{"compound": "BN", "space_group": "F-43m", "system": "C on B's site next to Si on B's site", "method": "HSE", "metastable transition level above valence band (+2/+1) [eV]": 4.10, "metastable transition level below conduction band (+2/+1) [eV]": 1.69, "metastable transition level above valence band (+1/0) [eV]": 3.43, "metastable transition level below conduction band (+1/0) [eV]": 2.37}
{"compound": "wurtzite zinc monoxide", "system": "Li on the Zn site next to N on the O site", "method": "r²SCAN", "remark": "the host may rearrange around Li_Zn–N_O(+4)", "metastable transition level above valence band (+4/+3) [eV]": -0.43}
{"compound": "α-aluminum(III) oxide", "space_group": "R-3c", "system": "Ge on the Al site next to a vacancy on the O sublattice", "method": "r²SCAN", "remark": "Ge_Al–v_O can rearrange into a lower defect", "metastable transition level above valence band (+3/+2) [eV]": 1.48, "metastable transition level above valence band (+2/+1) [eV]": 1.45}
{"compound": "zinc-blende ZnS", "space_group": "F-43m", "system": "Ag on Zn's site next to a vacancy of S", "method": "HSE", "metastable transition level above valence band (+1/0) [eV]": 2.09, "metastable transition level below conduction band (+1/0) [eV]": 1.28, "metastable transition level above valence band (0/-1) [eV]": 1.01, "metastable transition level below conduction band (0/-1) [eV]": 2.36}
{"compound": "monoclinic HfO2", "space_group": "P21/c", "system": "Lu on Hf's site next to N on O's site", "method": "HSE", "remark": "the host may rearrange around Lu_Hf–N_O(+1)", "metastable transition level above valence band (+1/0) [eV]": 2.20, "metastable transition level below conduction band (+1/0) [eV]": 3.48}
{"compound": "wurtzite GaN", "space_group": "P63mc", "system": "As on N's site next to B on Ga's site", "method": "r²SCAN", "remark": "As_N–B_Ga(+4) may not be converged", "metastable transition level above valence band (+4/+3) [eV]": -0.14}
{"compound": "beta-trisilicon tetranitride", "system": "P on the Si site next to a H interstitial", "method": "HSE", "metastable transition level above valence band (-1/-2) [eV]": 4.13, "metastable transition level below conduction band (-1/-2) [eV]": 1.65}
{"compound": "cubic yttrium sesquioxide", "space_group": "Ia-3", "system": "vacancy on the O sublattice next to a H interstitial", "method": "HSE", "remark": "the atom fills the vacancy", "metastable transition level above valence band (+2/+1) [eV]": 1.10, "metastable transition level below conduction band (+2/+1) [eV]": 4.56, "metastable transition level above valence band (+1/0) [eV]": 4.93, "metastable transition level below conduction band (+1/0) [eV]": 0.72, "metastable transition level above valence band (0/-1) [eV]": 4.82, "metastable transition level below conduction band (0/-1) [eV]": 0.84}
{"compound": "CaF2", "space_group": "Fm-3m", "system": "O on F's site next to O on F's site", "method": "r²SCAN", "metastable transition level above valence band (0/-1) [eV]": 4.07, "metastable transition level above valence band (-1/-2) [eV]": 4.22}
{"compound": "hafnon (hafnium(IV) silicate)", "system": "F on the O site next to a vacancy on the O sublattice", "method": "r²SCAN", "metastable transition level above valence band (+3/+2) [eV]": 3.14, "metastable transition level above valence band (+2/+1) [eV]": 1.53, "metastable transition level above valence band (+1/0) [eV]": 4.77, "metastable transition level above valence band (0/-1) [eV]": 4.74}
{"compound": "monoclinic zirconium(IV) oxide", "system": "Al on the Zr site next to C on the O site", "method": "HSE", "remark": "the host may rearrange around Al_Zr–C_O(+5); Al_Zr–C_O(+5) may not be converged", "metastable transition level above valence band (+5/+4) [eV]": 3.24, "metastable transition level below conduction band (+5/+4) [eV]": 1.97}
{"compound": "hexagonal lanthanum sesquioxide", "space_group": "P-3m1", "system": "Si on the La site next to a vacancy on the La sublattice", "method": "HSE", "remark": "the host may rearrange around Si_La–v_La(+1); the host may rearrange around Si_La–v_La(0); Si_La–v_La can rearrange into a lower defect", "metastable transition level above valence band (+1/0) [eV]": 1.37, "metastable transition level below conduction band (+1/0) [eV]": 3.93}
{"compound": "2H-aluminium nitride", "system": "Ge on the Al site next to Mg on the Al site", "method": "HSE", "metastable transition level above valence band (-1/-2) [eV]": 4.77, "metastable transition level below conduction band (-1/-2) [eV]": 0.83}
{"compound": "low quartz (silicon(IV) oxide)", "system": "oxygen divacancy", "method": "HSE", "remark": "v_O–v_O(+2) may not be converged", "metastable transition level above valence band (+3/+2) [eV]": 1.22, "metastable transition level below conduction band (+3/+2) [eV]": 6.57, "metastable transition level above valence band (+2/+1) [eV]": 3.57, "metastable transition level below conduction band (+2/+1) [eV]": 4.22}
{"compound": "bixbyite diindium trioxide", "system": "C on the O site next to F on the O site", "method": "r²SCAN", "remark": "the host may rearrange around C_O–F_O(+5); C_O–F_O(+5) may not be converged", "metastable transition level above valence band (+6/+5) [eV]": 0.05, "metastable transition level above valence band (+5/+4) [eV]": 1.28}
{"compound": "HfZrO4", "space_group": "Pc", "system": "Ga on Hf's site next to La on Hf's site, an ordered alloy", "method": "r²SCAN", "metastable transition level above valence band (-1/-2) [eV]": 0.61}
{"compound": "magnesium monoxide", "space_group": "Fm-3m", "system": "Ga on the Mg site next to Ti on the Mg site", "method": "PBE0", "metastable transition level above valence band (+1/0) [eV]": 5.97, "metastable transition level above valence band (0/-1) [eV]": 5.93}
{"compound": "indium gallium zinc oxide", "space_group": "P2/m", "system": "antisite Zn on the Ga sublattice next to a vacancy on the In sublattice, atomically ordered alloy", "method": "HSE", "remark": "the host may rearrange around Zn_Ga–v_In(-1); Zn_Ga–v_In can rearrange into a lower defect", "metastable transition level above valence band (-1/-2) [eV]": 2.08, "metastable transition level below conduction band (-1/-2) [eV]": 0.90}
{"compound": "diamond cubic elemental silicon", "space_group": "Fd-3m", "system": "Sn at a substitutional site next to a H interstitial", "method": "HSE", "metastable transition level above valence band (+1/0) [eV]": 0.80, "metastable transition level below conduction band (+1/0) [eV]": 0.35, "metastable transition level above valence band (0/-1) [eV]": 0.58, "metastable transition level below conduction band (0/-1) [eV]": 0.57}
{"compound": "beta-gallium sesquioxide", "system": "Ge on the Ga site next to N on the O site", "method": "HSE", "remark": "the host may rearrange around Ge_Ga–N_O(+3)", "metastable transition level above valence band (+4/+3) [eV]": 0.15, "metastable transition level below conduction band (+4/+3) [eV]": 4.03}
{"compound": "anatase (titanium(IV) oxide)", "system": "N on the O site next to a vacancy on the O sublattice", "method": "HSE", "remark": "N_O–v_O(+7) may not be converged; a level of N_O–v_O may be missing", "metastable transition level above valence band (+7/+6) [eV]": 2.16, "metastable transition level below conduction band (+7/+6) [eV]": 1.49}
{"compound": "zircon (ZrSiO4)", "system": "vacancy on the O sublattice next to a H interstitial", "method": "r²SCAN", "remark": "the atom fills the vacancy", "metastable transition level above valence band (+2/+1) [eV]": -0.20, "metastable transition level above valence band (+1/0) [eV]": 4.64}